First-principles data

## Mg8AuAl2 (space group Immm, No. 71)
DFT-r2SCAN results
ε_2^inter(0.5 eV): 80
ε_2^inter(0.75 eV): 40
ε_2^inter(1 eV): 33
ε_2^inter(1.25 eV): 52
ε_2^inter(1.5 eV): 55
ε_2^inter(2 eV): 30

## K3LiPu2Se6 (space group C2/m, No. 12)
r2SCAN+rVV10 results
VB effective density of states at 300 K: 5.5e+20 per cm³
VB1–VB2 splitting in the spin channel of the VBM: 0.00 eV
energy distance to the opposite-spin VBM: 0.58 eV